Computed values

Calculations on Ge3Sn3C2 in R3m with r2SCAN yield a lowest Γ-point phonon frequency excluding acoustic modes (imaginary reported as negative) of 26.70 cm⁻¹.
With r2SCAN, we obtain for Ru2 Y1 Zn3 in Cmmm (fixed YZn₃Co₂ cell) a lowest Γ-point phonon frequency excluding acoustic modes (imaginary reported as negative) of 62.06 cm⁻¹.
With PBEsol, we obtain for Ga2AlN2As in P3m1 a lowest Γ-point phonon frequency excluding acoustic modes (imaginary reported as negative) of 65.93 cm⁻¹.
Calculations on skippenite (Bi₂Se₂Te) ((0001)-plane biaxial strain: +1.5%, cell clamped out of plane) with rVV10 yield a lowest Γ-point phonon frequency excluding acoustic modes (imaginary reported as negative) of 38.90 cm⁻¹.
With PET-OMAD-S (machine-learned potential), we obtain for In1 Li1 S2 in I4/mcm a lowest Γ-point phonon frequency excluding acoustic modes (imaginary reported as negative) of -153.8 cm⁻¹.
Calculations on Br1 K2 O6 Y1 in Fm3̄m with MACE-MPA-0 (machine-learned potential) yield a lowest Γ-point phonon frequency excluding acoustic modes (imaginary reported as negative) of 114.0 cm⁻¹.
With r2SCAN, we obtain for Cu3 P1 S4 in Pmn2₁ (ε_biax = -0.8% in the (001) plane) a lowest Γ-point phonon frequency excluding acoustic modes (imaginary reported as negative) of 67.90 cm⁻¹, a mean electronic dielectric constant ε∞ of 8.668 and a long-wavelength index of refraction (isotropic average) of 2.944.
Calculations on Rb4SeTe in R-3m with HSE06 yield a lowest Γ-point phonon frequency excluding acoustic modes (imaginary reported as negative) of 36.49 cm⁻¹.
Calculations on Cd1 F6 Tl2 Zn1 in Fm3̄m (fixed Cs₂CdZnF₆ cell) with r2SCAN yield a lowest Γ-point phonon frequency excluding acoustic modes (imaginary reported as negative) of 26.94 cm⁻¹.
Calculations on Br6 Ge1 Na2 Sn1 in R3 with HISS (remark: doubtful: the cell's symmetry or starting geometry may have kept it from a lower structure) yield a lowest Γ-point phonon frequency excluding acoustic modes (imaginary reported as negative) of -72.33 cm⁻¹.
Calculations on Al1 As1 Ga1 Sb1 in R3m with PET-OMat-S (machine-learned potential) yield a lowest Γ-point phonon frequency excluding acoustic modes (imaginary reported as negative) of 38.82 cm⁻¹.
Calculations on ScAlN2 in R3m (at 3 GPa) with r2SCAN yield a lowest Γ-point phonon frequency excluding acoustic modes (imaginary reported as negative) of 167.0 cm⁻¹, an average lattice thermal conductivity at 300 K of 85.95 W m⁻¹ K⁻¹, a κL perpendicular to c at 300 K of 101.2 W m⁻¹ K⁻¹, a phonon thermal conductivity along the c-axis at 300 K of 55.39 W m⁻¹ K⁻¹ and a mean κ_lat of the monoisotopic crystal at T = 300 K of 86.02 W m⁻¹ K⁻¹.
Calculations on C2 Cu1 N2 S2 in P2₁/c with rVV10 yield a lowest Γ-point phonon frequency excluding acoustic modes (imaginary reported as negative) of 34.15 cm⁻¹.
With SOGGA, we obtain for Al5 As3 O3 in Pmm2 a lowest Γ-point phonon frequency excluding acoustic modes (imaginary reported as negative) of 61.81 cm⁻¹.
Calculations on Hg1 Te4 Zn3 in R3m with r2SCAN yield a lowest Γ-point phonon frequency excluding acoustic modes (imaginary reported as negative) of 22.45 cm⁻¹.
Calculations on Ag3SiF7 in Cm with PBEsol yield a lowest Γ-point phonon frequency excluding acoustic modes (imaginary reported as negative) of 33.50 cm⁻¹.
Calculations on YZnNiSn2 in I-4m2 (on the lattice of YZnNiGe2) with HSE06 yield a lowest Γ-point phonon frequency excluding acoustic modes (imaginary reported as negative) of -54.74 cm⁻¹.
Calculations on Ag1 O2 Y1 in P6₃/mmc with PBEsol yield a lowest Γ-point phonon frequency excluding acoustic modes (imaginary reported as negative) of 30.42 cm⁻¹, a mean electronic dielectric constant ε∞ of 5.141, a long-wavelength index of refraction (isotropic average) of 2.267 and a birefringence Δn (ne − no) of -0.079.
Calculations on B1 Ga1 P1 Sb1 in I2₁2₁2₁ with r2SCAN yield a lowest Γ-point phonon frequency excluding acoustic modes (imaginary reported as negative) of 100.1 cm⁻¹.
Calculations on Hf1 Mo1 Sn1 in I4/mmm (fixed HfNbSn cell) with PET-MAD-S 1.6 (machine-learned potential) yield a lowest Γ-point phonon frequency excluding acoustic modes (imaginary reported as negative) of -118.2 cm⁻¹.
With HSE06, we obtain for Cd5 Sr1 in P6/mmm a lowest Γ-point phonon frequency excluding acoustic modes (imaginary reported as negative) of 39.31 cm⁻¹.
With PET-OMAD-S (machine-learned potential), we obtain for N4 V3 Zr3 in R32 a lowest Γ-point phonon frequency excluding acoustic modes (imaginary reported as negative) of 162.7 cm⁻¹.
With PET-OMat-S (machine-learned potential), we obtain for Ga1 Zr3 in P6₃/mmc a lowest Γ-point phonon frequency excluding acoustic modes (imaginary reported as negative) of 97.03 cm⁻¹.
With rigid-ion Morse (force field), we obtain for LiNbO3-type MgTiO₃ a lowest Γ-point phonon frequency excluding acoustic modes (imaginary reported as negative) of 210.4 cm⁻¹.